First-principles data

* Na$_{4}$SnSe$_{4}$ (space group P$\bar{4}$2$_{1}$c, no. 114): r²SCAN+rVV10 elastic constant (C11) 41.0 GPa, elastic constant (C12) 11.0 GPa, elastic constant (C13) 17.3 GPa, elastic constant (C33) 53.4 GPa, elastic constant (C44) 5.9 GPa, elastic constant (C66) 11.6 GPa
* LiAgF$_{4}$ (space group C2/c, no. 15): r2SCAN meta-GGA computed band gap 1.79 eV